compound; space group; theory; result
Cu2NiSiS4; Fmm2, #42; DFT (r2SCAN); "energy above hull 11 meV/atom; cohesive energy 4.15 eV/atom; states at Fermi level 0.19 per eV per atom; unenhanced Sommerfeld coefficient 3.68 mJ/(mol K²); density 4.08 g/cm³"
Mn2RuSn; I-4m2, #119; DFT (r2SCAN); "energy above hull 0.0 meV/atom; cohesive energy 4.20 eV/atom; states at Fermi level 0.34 per eV per atom; unenhanced Sommerfeld coefficient 3.24 mJ/(mol K²); density 8.87 g/cm³; formation energy with spin-orbit coupling -0.196 eV/atom"
Th2Ru2Tl; Cmmm, #65; DFT (r2SCAN); "energy above hull 0.0 meV/atom; cohesive energy 5.79 eV/atom; states at Fermi level 0.69 per eV per atom; unenhanced Sommerfeld coefficient 8.10 mJ/(mol K²); density 12.08 g/cm³; formation energy with spin-orbit coupling -0.498 eV/atom"
ZrMnIr; Imma, #74; DFT (r2SCAN); "energy above hull 0.0 meV/atom; cohesive energy 6.05 eV/atom; states at Fermi level 0.63 per eV per atom; unenhanced Sommerfeld coefficient 4.47 mJ/(mol K²); density 11.49 g/cm³; formation energy with spin-orbit coupling -0.713 eV/atom"
Y2NiRh4As3; P-4m2, #115; DFT (r2SCAN); "energy above hull 53 meV/atom; cohesive energy 5.22 eV/atom; states at Fermi level 0.50 per eV per atom; unenhanced Sommerfeld coefficient 11.9 mJ/(mol K²); density 8.51 g/cm³"
Sc3Ni2Si3; Cmcm, #63; DFT (r2SCAN); "energy above hull 0.0 meV/atom; cohesive energy 5.33 eV/atom; states at Fermi level 0.31 per eV per atom; unenhanced Sommerfeld coefficient 5.92 mJ/(mol K²); density 4.47 g/cm³"
TlPbGeTe3; P2_1/m, #11; r2SCAN+rVV10; "energy above hull 79 meV/atom; cohesive energy 3.06 eV/atom; states at Fermi level 0.15 per eV per atom; unenhanced Sommerfeld coefficient 2.16 mJ/(mol K²); density 7.15 g/cm³; formation energy with spin-orbit coupling -0.171 eV/atom"
Li2ZrGeO; P4/mmm, #123; DFT (r2SCAN); "energy above hull 0.0 meV/atom; cohesive energy 4.68 eV/atom; states at Fermi level 0.05 per eV per atom; unenhanced Sommerfeld coefficient 0.65 mJ/(mol K²); density 4.78 g/cm³"
Ba2Pt6SnB; R-3m, #166; DFT (r2SCAN); "energy above hull 34 meV/atom; cohesive energy 5.47 eV/atom; states at Fermi level 0.25 per eV per atom; unenhanced Sommerfeld coefficient 5.8 mJ/(mol K²); density 12.85 g/cm³; formation energy with spin-orbit coupling -0.663 eV/atom"
LaNi3Cu; Imma, #74; DFT (r2SCAN); "energy above hull 65 meV/atom; cohesive energy 4.53 eV/atom; states at Fermi level 0.58 per eV per atom; unenhanced Sommerfeld coefficient 6.85 mJ/(mol K²); density 7.82 g/cm³"
V4AuC2Sb; P-6m2, #187; DFT (r2SCAN); "energy above hull 111 meV/atom; cohesive energy 5.34 eV/atom; states at Fermi level 0.56 per eV per atom; unenhanced Sommerfeld coefficient 10.56 mJ/(mol K²); density 8.73 g/cm³; formation energy with spin-orbit coupling -0.363 eV/atom"
Ag9Au4Zn11; Cmmm, #65; DFT (r2SCAN); "energy above hull 33 meV/atom; cohesive energy 2.41 eV/atom; states at Fermi level 0.24 per eV per atom; unenhanced Sommerfeld coefficient 13.4 mJ/(mol K²); density 10.75 g/cm³; formation energy with spin-orbit coupling -0.091 eV/atom"
Sr2Ru5Ga9; I4/mmm, #139; DFT (r2SCAN); "energy above hull 50 meV/atom; cohesive energy 4.18 eV/atom; states at Fermi level 0.39 per eV per atom; unenhanced Sommerfeld coefficient 14.7 mJ/(mol K²); density 8.23 g/cm³"
Li4Zn2SnGe; P-4m2, #115; DFT (r2SCAN); "energy above hull 27 meV/atom; cohesive energy 2.40 eV/atom; states at Fermi level 0.015 per eV per atom; unenhanced Sommerfeld coefficient 0.24 mJ/(mol K²); density 4.67 g/cm³; formation energy with spin-orbit coupling -0.350 eV/atom"
Cu2Ag2Zn3; C2/m, #12; DFT (r2SCAN); "energy above hull 66 meV/atom; cohesive energy 2.59 eV/atom; states at Fermi level 0.26 per eV per atom; unenhanced Sommerfeld coefficient 4.34 mJ/(mol K²); density 9.07 g/cm³"
CaNi2Sb2; P4/nmm, #129; DFT (r2SCAN); "energy above hull 13 meV/atom; cohesive energy 3.83 eV/atom; states at Fermi level 0.55 per eV per atom; unenhanced Sommerfeld coefficient 6.45 mJ/(mol K²); density 6.76 g/cm³; formation energy with spin-orbit coupling -0.534 eV/atom"